Formula, Functional, Remark, Valence offset (film less substrate) [eV], Conduction offset (film less substrate) [eV]
P63mc MgTe(10-10)/Pnma SnS(100) stack, r2SCAN+rVV10 with HSE06 band edges, -, -0.41, 1.47
Cmce Ba5Sb4(100)/Pn-3m SiC2N4(100) stack, r2SCAN+rVV10 with HSE06 band edges, -, 2.63, -2.22
Pm-3m ScF3(110)/P-4m2 InGaP2(100) [zincblende (110)] stack, r2SCAN+rVV10 with HSE06 band edges, -, -5.69, 1.33
P-4m2 AlInAs2(100) [zincblende (110)]/F-43m CdS(110) stack, r2SCAN+rVV10 with HSE06 band edges, not checked against measurements, 1.39, 0.68